Computed values

cubic WNi3 (Pm-3n, #223) by PBEsol+DMFT -> electronic heat capacity coefficient 1.624 mJ/(mol K²)
rhombohedral TiSe2 (R-3m, #166) by PBEsol+DMFT -> electronic heat capacity coefficient 1.773 mJ/(mol K²)
Ni2AgAu (P2/m) by PBEsol+DMFT -> electronic heat capacity coefficient 45.88 mJ/(mol K²)
trigonal Nb2W2VC5 (P3m1, #156) by PBEsol+DMFT -> electronic heat capacity coefficient 15.50 mJ/(mol K²)
Ge5MoRh4 (P4/mmm) by PBEsol+DMFT -> electronic heat capacity coefficient 14.85 mJ/(mol K²)
tetragonal AgNi2VS4 (P-42m, #111), +2% (001) biaxial strain by PBEsol+DMFT -> electronic heat capacity coefficient 57.168 mJ/(mol K²)
monoclinic NbV2Ga2 (001) surface (C2/m, #12), slab thickness = 14.5 Å by PBEsol+DMFT -> electronic heat capacity coefficient 16.615 mJ/(mol K²)
trigonal Nb2MoSe4Te2 (P3m1, #156) by PBEsol+DMFT -> electronic heat capacity coefficient 17.883 mJ/(mol K²)
orthorhombic ordered W0.75Mo0.25 (Cmcm, #63) by PBEsol+DMFT -> electronic heat capacity coefficient 1.064 mJ/(mol K²)
monoclinic Fe3Si4 (C2/m, #12) by PBEsol+DMFT -> electronic heat capacity coefficient 23.681 mJ/(mol K²)
monoclinic Co4PdNi2 (Cm, #8) by PBEsol+DMFT -> electronic heat capacity coefficient 139.51 mJ/(mol K²)
hexagonal Sc3Zr3VBi2 (P-62m, #189) by PBEsol+DMFT -> electronic heat capacity coefficient 26.937 mJ/(mol K²)
Ru3AlCo3 (R3m), -2.4% uniaxial strain along [0001] by PBEsol+DMFT (remark: not the ground state) -> electronic heat capacity coefficient 56.665 mJ/(mol K²)
tetragonal HfPdGa2 (P4/mmm, #123) by PBEsol+DMFT -> electronic heat capacity coefficient 4.028 mJ/(mol K²)
orthorhombic TiV2Ga3 (Cmmm, #65), -1.2% strain applied along the [010] axis by PBEsol+DMFT -> electronic heat capacity coefficient 9.276 mJ/(mol K²)
tetragonal RhNi5Cu4 (P4/mmm, #123) by PBEsol+DMFT -> electronic heat capacity coefficient 48.23 mJ/(mol K²)
Cr3Si (Pm-3n) by PBEsol+DMFT -> electronic heat capacity coefficient 7.768 mJ/(mol K²)
delafossite RhPdO2, -2.4% strain applied along the [0001] axis by PBEsol+DMFT -> electronic heat capacity coefficient 1.808 mJ/(mol K²)
tetragonal CoPd3Ni4 (P4/mmm, #123) by PBEsol+DMFT -> electronic heat capacity coefficient 149.36 mJ/(mol K²)
orthorhombic TiInSn (Cmcm, #63), fixed ZrInSn cell by PBEsol+DMFT -> electronic heat capacity coefficient 7.662 mJ/(mol K²)
Ruddlesden–Popper Sr3V2O7 (I4/mmm, #139), P = 4.5 GPa by PBEsol+DMFT -> electronic heat capacity coefficient 16.57 mJ/(mol K²)
trigonal NbMo3S7Se (P3m1, #156) by PBEsol+DMFT -> electronic heat capacity coefficient 7.26 mJ/(mol K²)
trigonal TaNb2SiC4 (P3m1, #156), P3m1 ordering, 40% unlike pairs by PBEsol+DMFT -> electronic heat capacity coefficient 10.448 mJ/(mol K²)
TiAl3-type Pd3In (I4/mmm), +3.6% shear strain between [100] and [001] by PBEsol+DMFT -> electronic heat capacity coefficient 2.904 mJ/(mol K²)
orthorhombic Nb5Ni (Cmmm, #65), -2% (001) biaxial strain by PBEsol+DMFT -> electronic heat capacity coefficient 15.780 mJ/(mol K²)
orthorhombic TiNiP (001) surface (Pnma, #62), slab thickness = 6.9 Å by PBEsol+DMFT -> electronic heat capacity coefficient 14.769 mJ/(mol K²)
NbAlCo4 (F-43m) by PBEsol+DMFT -> electronic heat capacity coefficient 25.446 mJ/(mol K²)
Nb2MoPt (Fm-3m) by PBEsol+DMFT -> electronic heat capacity coefficient 14.880 mJ/(mol K²)
Sc2NiAl4Si2, (001) film, about 9 Å thick (on the ordered crystal's own axes), with Mg for the outermost Sc by PBEsol+DMFT -> electronic heat capacity coefficient 6.561 mJ/(mol K²)
NiB4 (R-3m) by PBEsol+DMFT -> electronic heat capacity coefficient 1.955 mJ/(mol K²)
tetragonal Fe3B2 (P4/mbm, #127), P = 6 GPa by PBEsol+DMFT -> electronic heat capacity coefficient 76.60 mJ/(mol K²)
tetragonal HfTiZnGa (I-4m2, #119) by PBEsol+DMFT -> electronic heat capacity coefficient 9.032 mJ/(mol K²)